compound, space group, method, result
GaRhNiLaSb, P4/nmm, DFT-r2SCAN, mean La Bader volume 21.8 Å³; mean Ni Bader volume 15.0 Å³; mean Rh Bader volume 22.1 Å³; mean Ga Bader volume 15.3 Å³; mean Sb Bader volume 24.2 Å³
Ga6Cu6Zr, Immm, DFT-r2SCAN, mean Zr Bader volume 15.1 Å³; mean Cu Bader volume 12.6 Å³; mean Ga Bader volume 15.0 Å³
NaCoCO7S, P1, r2SCAN+U, mean Na Bader volume 9.3 Å³; mean Co Bader volume 8.3 Å³; mean C Bader volume 3.4 Å³; mean S Bader volume 3.5 Å³; mean O Bader volume 16.0 Å³
MgCu3K4F12, Cmmm, r2SCAN+U, mean K Bader volume 17.3 Å³; mean Cu Bader volume 8.5 Å³; mean Mg Bader volume 4.3 Å³; mean F Bader volume 13.3 Å³